First-principles data

monoclinic Pd5Cu in C2/m by r2SCAN -> shear modulus of elasticity 55.6 GPa, Young's modulus 151 GPa, transverse contraction ratio 0.36, ρ 11.4 g/cm³, bulk modulus of elasticity 180 GPa, universal anisotropy factor A_U 1.1
monoclinic K3Sb2(NO3)2F7 in C2/m by r2SCAN -> E_above_hull 112 meV atom⁻¹, atomization energy per atom 3.88 eV per atom, ρ 3.42 g/cm³, spin-orbit-corrected formation energy per atom -1.856 eV per atom
rhombohedral ordered Sn0.6Ge0.2Si0.2 in R3m by SCAN+rVV10 (remark: doubtful: it includes the strain energy of another functional's geometry) -> ΔH_f 0.11 eV per atom
C16H22F4I2N2 in P-1 by r2SCAN+rVV10 shifted to the HSE06 gap -> long-wavelength index of refraction 1.76, electronic part of the relative permittivity (ε_el) 3.10, refractive index at 589 nm 1.80, Δn (long-wavelength limit) 0.346, Δn(589 nm) 0.398, Abbe number (ν_d) 26
rhombohedral ordered Mg2Sn0.5Ge0.5 in R-3m by r2SCAN shifted to the HSE06 gap -> theoretical absorption onset relative to the band gap 1.00 eV, direct absorption onset at α = 10 μm⁻¹ 2.24 eV, direct absorption coefficient at 589 nm 7.3 per μm, η_max of an ideal 0.5 μm thick solar cell (direct transitions only) 1.8 %
AgAuIn2S4 in I-42m by r2SCAN+rVV10 (remark: has imaginary modes; may be too low, without LO-TO splitting) -> highest phonon frequency ω_max 335 cm-1
orthorhombic BaIn2Se4 in Fddd, In_Se, 32h site at (0.02, 0.09, 0.75) by r2SCAN+rVV10 with HSE06 band edges (remark: further charges may be stable) -> number of unpaired electrons in the +3 charge state 0.00, number of unpaired electrons in the +2 charge state 1, number of unpaired electrons in the +1 charge state 0.00, number of unpaired electrons in the -1 charge state 0.00
monoclinic Sr3CuMnO6 in C2/c by HSE06 -> theoretical E_g^dir 3.77 eV
Ag2InGaTe2Se2 in C2, interstitial O by the study of a defect (r2SCAN+rVV10, against HSE06's band edges) -> defect formation enthalpy at mid-gap E_F under the growth conditions most favourable to the defect 1.69 eV, midgap interstitial formation energy E_form relative to the elemental phase -1.07 eV
SrTaF7 in P21/m, F vacancy, site 2e at 0.65 0.25 0.05 by r2SCAN with HSE06 band edges (remark: further charges may be stable) -> ZPL energy for hole capture by the 0 charge state 6.43 eV, reorganisation energy λ for hole capture by a centre of charge 0 1.68 eV, ⟨ħω⟩ (h⁺ capture, initial q = 0) 61 meV, Huang–Rhys factor S (lower bound, hole capture, q = 0) 27.5, classical nonradiative hole-trapping barrier (defect charge 0 before capture) 3.36 eV, emission maximum assuming radiative hole capture by a center of charge 0 4.75 eV
monoclinic La2Pd in C2/m by BEEF-vdW -> ρ 6.94 g/cm³, density of states at the Fermi energy 1.26 per eV per atom
Tl2Mg2Mo3O12 in P213 by r2SCAN with spin–orbit coupling -> magnitude of the valence-band spin splitting 0.00 meV, conduction-band spin splitting 9 meV, spin-splitting strength α in the conduction band 0.10 eV Å
rhombohedral ordered Ba0.75Ca0.25Al2 in R3m by r2SCAN -> V_zz at the Ca nucleus -0.03 ×10²¹ V/m²
rhombohedral Tl2Sr(SeO4)2 in R-3m by HSE06 -> electronic part of the relative permittivity (ε_el) 3.37, refractive index (RI) 1.84, birefringence 0.031, reflectivity below the band gap 0.087, electronic part of the polarisability (α_el) 22.4 Å³ per formula unit
WMo2Te2Se4 in P3m1 by HSE06 with spin–orbit coupling -> S_undoped(600 K) with DOS scattering -547 uV/K, S_undoped(900 K) with DOS scattering -353 uV/K
BiRhSbO6 in P-31c by r2SCAN -> size of the O NMR quadrupolar coupling C_Q 6.23 MHz, max. NQR freq. (O) 1.86 MHz